cuprous sulfide in P4_32_12, no. 96, F_S center, at the chemical potential limit most favorable to the defect by r2SCAN with HSE06 band edges (remark: further charges may be stable) -> formation energy ΔEf with the Fermi level at the center of the bandgap 1.61 eV
Al2TeSe2 in I4_1md, no. 109, Te_Se center, at the chemical potential limit most favorable to the defect by r2SCAN+rVV10 with HSE06 band edges (remark: further charges may be stable) -> formation energy ΔEf with the Fermi level at the center of the bandgap 0.14 eV
Cu2HgSiTeS3 in Cm, no. 8, Mg_Cu center, at the chemical potential limit most favorable to the defect by r2SCAN with HSE06 band edges -> formation energy ΔEf with the Fermi level at the center of the bandgap 0.58 eV
ordered Mg0.5Zn0.5S in Pmc2_1, no. 26, Zn_Mg center, at the chemical potential limit most favorable to the defect by r2SCAN with HSE06 band edges -> formation energy ΔEf with the Fermi level at the center of the bandgap -0.01 eV
ordered Hg0.25Cd0.75Se in Pmn2_1, no. 31, H_i center, at the chemical potential limit most favorable to the defect by r2SCAN+rVV10 with HSE06 band edges -> formation energy ΔEf with the Fermi level at the center of the bandgap 1.30 eV
ordered AlAs0.5P0.5 in P-4m2, no. 115, V_Al center, at the chemical potential limit most favorable to the defect by r2SCAN with HSE06 band edges (remark: further charges may be stable) -> formation energy ΔEf with the Fermi level at the center of the bandgap 3.57 eV
CuAl3As2Se2 in P-4m2, N on Se's site, in the growth that favours it most by r2SCAN with HSE06 band edges (remark: further charges may be stable) -> formation energy ΔEf with the Fermi level at the center of the bandgap 2.36 eV
TmAgSe2 in P2_12_12_1, no. 19, V_Tm center, at the chemical potential limit most favorable to the defect by r2SCAN with HSE06 band edges (remark: further charges may be stable) -> formation energy ΔEf with the Fermi level at the center of the bandgap -0.31 eV